Computed values

Calculations on trigonal CaY₅As₄ (P3̄m1) with r2SCAN meta-GGA yield an energy of formation of -1.40 eV/atom. Calculations on KAlSiO4 (P31c) with r2SCAN meta-GGA yield a density of 2.61 g/cm³, an energy above competing phases of -53 meV/atom and a cohesive energy of 5.95 eV/atom. When KAlSiO4 (phase not stated) is measured, the density is 2.5 g/cm³. Calculations on rhombohedral ordered Ga₀.₅Sc₀.₅N (R3m) (at the lattice parameters of GaAlN₂) with DFT (PBEsol) yield a mean distance to the nearest neighbour of 1.886 Å and a mean distance from the Sc site to its 4 nearest neighbours of 1.962 Å. With r2SCAN meta-GGA, we obtain for tetragonal KMnCl₃ (potassium manganese chloride) (P4/mbm) a volume of 24.5 Å³/atom. Calculations on D022 vanadium trialuminide (uniaxial strain ε = -2.4% along [110]) with r2SCAN meta-GGA (remark: without LO-TO splitting) yield a top optical phonon of 444 cm-1. Calculations on tetragonal TlFeOF₂ (P4/mmm) with HSE06 hybrid DFT yield a calculated band gap of 2.74 eV. Calculations on CsNi4F12 (R3) with r2SCAN+U yield an energy of formation of -2.14 eV/atom. Calculations on orthorhombic ScMnB₄ (Cmmm) with r2SCAN meta-GGA yield a largest atomic moment of 1.74 μB, a magnetisation of 0.00 T, a size of the spin polarisation at Fermi level of 0.0 % and a lead of parallel spins over the best other order of -14 meV per magnetic atom.